First-principles data

Q: What does r2SCAN+U give for TlMn<sub>3</sub>(CO<sub>3</sub>)<sub>4</sub> (space group R32, #155)?
A: The resistivity times mean free path along worst axis is 692 ×10⁻¹⁶ Ω m² and the spin polarisation of current is 100 %.

Task: estimate the r2SCAN result for Zr<sub>4</sub>Ge<sub>3</sub>Si (space group Pm, #6).
Answer: resistivity times mean free path along worst axis 45.4 ×10⁻¹⁶ Ω m²

Q: What does r2SCAN give for Pt<sub>12</sub>Zn<sub>3</sub>Ga (space group P4/mmm, #123)?
A: The resistivity times mean free path along worst axis is 11.6 ×10⁻¹⁶ Ω m².

Q: What does r2SCAN give for Sr<sub>3</sub>PtAu (space group Cmmm, #65)?
A: The resistivity times mean free path along worst axis is 62.0 ×10⁻¹⁶ Ω m².

Task: estimate the r2SCAN result for La<sub>3</sub>Zn<sub>3</sub>Ga<sub>8</sub> (space group C2/m, #12).
Answer: resistivity times mean free path along worst axis 28.9 ×10⁻¹⁶ Ω m²

Task: estimate the r2SCAN result for SrCu<sub>5</sub>As<sub>3</sub> (space group Cmcm, #63).
Answer: resistivity times mean free path along worst axis 42.7 ×10⁻¹⁶ Ω m²

Q: What does r2SCAN give for SrAu<sub>5</sub>Zn<sub>2</sub> (space group Immm, #71)?
A: The resistivity times mean free path along worst axis is 20.6 ×10⁻¹⁶ Ω m².

Q: What does r2SCAN give for Hf2Zr3Ni2 (space group C2/m)?
A: The resistivity times mean free path along worst axis is 21.2 ×10⁻¹⁶ Ω m².

Q: What does r2SCAN give for Ho<sub>5</sub>Rh<sub>3</sub> (space group P6<sub>3</sub>/mcm, #193)?
A: The resistivity times mean free path along worst axis is 32.4 ×10⁻¹⁶ Ω m² and the spin polarisation of current is -3 %.

Q: What does r2SCAN give for PtAu<sub>2</sub>Al<sub>6</sub> (space group Immm, #71)?
A: The resistivity times mean free path along worst axis is 10.5 ×10⁻¹⁶ Ω m².

Task: estimate the r2SCAN result for Ho<sub>7</sub>Co<sub>6</sub>Sn<sub>23</sub> (space group P-3m1, #164).
Answer: resistivity times mean free path along worst axis 60.3 ×10⁻¹⁶ Ω m²

Task: estimate the r2SCAN result for CaPt<sub>3</sub> (space group R-3m, #166).
Answer: resistivity times mean free path along worst axis 36.3 ×10⁻¹⁶ Ω m²

Q: What does r2SCAN give for La<sub>3</sub>Ga<sub>2</sub>Si<sub>4</sub> (space group C2/m, #12)?
A: The resistivity times mean free path along worst axis is 25.4 ×10⁻¹⁶ Ω m².

Task: estimate the r2SCAN result for Sc<sub>3</sub>ZrCo<sub>4</sub> (space group P4/mmm, #123).
Answer: resistivity times mean free path along worst axis 14.2 ×10⁻¹⁶ Ω m² and spin polarisation of current 50 %

Q: What does r2SCAN give for Sr<sub>2</sub>Ir<sub>4</sub>Ga<sub>3</sub>Sn (space group P-4m2, #115)?
A: The resistivity times mean free path along worst axis is 36.0 ×10⁻¹⁶ Ω m².

Q: What does r2SCAN give for Zr<sub>2</sub>TiCo<sub>3</sub> (space group Imma, #74)?
A: The resistivity times mean free path along worst axis is 15.1 ×10⁻¹⁶ Ω m² and the spin polarisation of current is 24 %.

Q: What does r2SCAN give for BaMgIn2 (space group R-3m)?
A: The resistivity times mean free path along worst axis is 28.7 ×10⁻¹⁶ Ω m².

Q: What does r2SCAN give for Sc<sub>4</sub>Si<sub>2</sub>N (space group I4/mmm, #139)?
A: The resistivity times mean free path along worst axis is 24.3 ×10⁻¹⁶ Ω m² and the spin polarisation of current is 34 %.

Q: What does r2SCAN give for Ti<sub>5</sub>Mn<sub>3</sub> (space group P4/mmm, #123)?
A: The resistivity times mean free path along worst axis is 33.4 ×10⁻¹⁶ Ω m² and the spin polarisation of current is 50 %.

Q: What does r2SCAN give for NiRhSn<sub>4</sub> (space group I4/mcm, #140)?
A: The resistivity times mean free path along worst axis is 20.0 ×10⁻¹⁶ Ω m².

Q: What does r2SCAN give for Mg<sub>4</sub>AuSn<sub>3</sub> (space group P4/mmm, #123)?
A: The resistivity times mean free path along worst axis is 15.7 ×10⁻¹⁶ Ω m².

Task: estimate the r2SCAN result for Sc<sub>2</sub>Ir<sub>3</sub>Ge (space group R-3m, #166).
Answer: resistivity times mean free path along worst axis 18.7 ×10⁻¹⁶ Ω m²

Task: estimate the r2SCAN result for La<sub>2</sub>Pd<sub>3</sub>PtSn<sub>4</sub> (space group P-4m2, #115).
Answer: resistivity times mean free path along worst axis 20.9 ×10⁻¹⁶ Ω m²

Task: estimate the r2SCAN result for TaV<sub>4</sub>Mo<sub>5</sub> (space group P4/mmm, #123).
Answer: resistivity times mean free path along worst axis 7.96 ×10⁻¹⁶ Ω m²

Q: What does r2SCAN give for Ba<sub>2</sub>CaMg<sub>3</sub>Sn<sub>4</sub> (space group P-4m2, #115)?
A: The resistivity times mean free path along worst axis is 635 ×10⁻¹⁶ Ω m².

Task: estimate the r2SCAN result for SrLa<sub>5</sub> (space group P4/mmm, #123).
Answer: resistivity times mean free path along worst axis 222 ×10⁻¹⁶ Ω m²

Task: estimate the r2SCAN result for InGa<sub>3</sub>Bi (space group C2/m, #12).
Answer: resistivity times mean free path along worst axis 21.5 ×10⁻¹⁶ Ω m²

Q: What does r2SCAN give for SrLaSn<sub>6</sub> (space group R-3m, #166)?
A: The resistivity times mean free path along worst axis is 23.4 ×10⁻¹⁶ Ω m².

Task: estimate the r2SCAN result for WPd<sub>9</sub>Zn<sub>2</sub> (space group P4/mmm, #123).
Answer: resistivity times mean free path along worst axis 25.0 ×10⁻¹⁶ Ω m²

Q: What does r2SCAN give for BaIr<sub>2</sub>GaAs (space group I4mm, #107)?
A: The resistivity times mean free path along worst axis is 39.8 ×10⁻¹⁶ Ω m².

Task: estimate the r2SCAN result for Ni<sub>3</sub>Ga (space group I4/mmm, #139).
Answer: resistivity times mean free path along worst axis 9.13 ×10⁻¹⁶ Ω m² and spin polarisation of current 50 %

Q: What does r2SCAN give for BaPd12Ge6 (space group R-3m)?
A: The resistivity times mean free path along worst axis is 23.4 ×10⁻¹⁶ Ω m².